Calculated properties

| formula | space group | functional | reflectance (450 nm) [%] | reflectance (550 nm) [%] | reflectance (633 nm) [%] | reflectance (650 nm) [%] |
|---|---|---|---|---|---|---|
| orthorhombic Al₆GaSc | Cmmm | r2SCAN | 77 | 76 | 74 | 74 |
| rhombohedral LaScSe₂ | R3m | r2SCAN | 14 | 17 | 36 | 40 |
| tetragonal CSi₂W₂Y | P4/mmm | r2SCAN | 48 | 55 | 53 | 52 |
| orthorhombic CaMg₆Zn₆ | Immm | r2SCAN | 78 | 79 | 80 | 80 |